First-principles data

Ni₂CuGa (space group No. 123) by DFT (r2SCAN) => C11 274 GPa, C12 124 GPa, C13 168 GPa, C33 235 GPa, C44 127 GPa, C66 97.5 GPa
Sc₈Co₂Ag (space group No. 44) by DFT (r2SCAN) => C11 126 GPa, C12 39.2 GPa, C13 45.2 GPa, C22 116 GPa, C23 47.6 GPa, C33 123 GPa
ZnGaON (space group No. 26) by DFT (r2SCAN) => C11 299 GPa, C12 121 GPa, C13 101 GPa, C22 260 GPa, C23 111 GPa, C33 287 GPa
Sr₂In₂Ga (space group No. 12) by DFT (r2SCAN) => C11 66.0 GPa, C12 24.0 GPa, C13 14.7 GPa, C22 62.4 GPa, C23 29.5 GPa, C33 67.2 GPa
NiMnV₄O₁₂ (space group No. 5) by r²SCAN+U => C46 -4.4 GPa
Hg2Cd2ZnTe5 (space group I-4m2) by r²SCAN+rVV10 and r²SCAN => C11 68.8 GPa, C12 25.9 GPa, C13 39.0 GPa, C33 57.5 GPa, C44 20.9 GPa, C66 8.9 GPa
Cs₂PdI₆ (space group No. 139) by r²SCAN+rVV10 => C11 20.3 GPa, C12 20.2 GPa, C13 5.0 GPa, C33 38.9 GPa, C44 2.4 GPa, C66 17.6 GPa
Ni₆Pt₅ (space group No. 1) by DFT (r2SCAN) => C45 -3.8 GPa, C46 -4.6 GPa, C56 -11.6 GPa
CuCoPdO₄ (space group No. 74) by r²SCAN+U => C11 280 GPa, C12 133 GPa, C13 143 GPa, C22 302 GPa, C23 168 GPa, C33 278 GPa
FeSc₂VO₆ (space group No. 1) by r²SCAN+U => C45 -4.1 GPa, C46 -7.1 GPa, C56 4.3 GPa
cubic PbZrO3 (space group Pm-3m) by DFT (r2SCAN) => C11 324 GPa, C12 94.0 GPa, C44 69.7 GPa; vs experiment: C11 = 180 GPa (cubic perovskite, single crystal, paraelectric phase, just above Tc, slightly clamped, Brillouin light scattering), C44 = 62.6 GPa (cubic perovskite, single crystal, paraelectric phase, close to the antiferroelectric transition temperature, Brillouin light scattering)
CrRu₅ (space group No. 8) by DFT (r2SCAN) => C11 529 GPa, C12 151 GPa, C13 164 GPa, C22 525 GPa, C23 168 GPa, C33 510 GPa
Sr₂Pt₂ZnAl (space group No. 72) by DFT (r2SCAN) => C44 31.2 GPa, C55 32.2 GPa, C66 31.6 GPa
Y₂NiAu₃ (space group No. 25) by DFT (r2SCAN) (remark: elastically unstable) => C44 18.0 GPa, C55 -38.3 GPa, C66 38.3 GPa
Y2NiAu (space group P21/m) by DFT (r2SCAN) => C46 -0.9 GPa
BaSrAl4O8 (space group Imm2) by DFT (r2SCAN) => C44 56.2 GPa, C55 50.2 GPa, C66 49.5 GPa
Au₆InGa (space group No. 123) by DFT (r2SCAN) => C11 134 GPa, C12 126 GPa, C13 128 GPa, C33 143 GPa, C44 13.3 GPa, C66 9.6 GPa
vacancy-ordered double perovskite K₂PdCl₆ by DFT (r2SCAN) => C11 27.1 GPa, C12 13.0 GPa, C44 11.4 GPa
MnPdAu₂ (space group No. 119) by DFT (r2SCAN) => C11 184 GPa, C12 137 GPa, C13 125 GPa, C33 200 GPa, C44 61.8 GPa, C66 78.1 GPa
Pb2Ti4O9F2 (space group C2/m) by DFT (r2SCAN) => C46 3.7 GPa
HoScS3 (space group Pnma) by DFT (r2SCAN) => C11 188 GPa, C12 58.4 GPa, C13 62.9 GPa, C22 114 GPa, C23 46.6 GPa, C33 123 GPa
GaAlN₂ (space group No. 156) by DFT (r2SCAN) => C11 385 GPa, C12 136 GPa, C13 98.5 GPa, C33 404 GPa, C44 107 GPa, C14 -2.0 GPa
orthorhombic K₃SbS₄ by r²SCAN+rVV10 and r²SCAN => C44 8.2 GPa, C55 0.8 GPa, C66 5.3 GPa
Zr₈C₃N₂ (space group No. 12) by DFT (r2SCAN) => C46 -6.4 GPa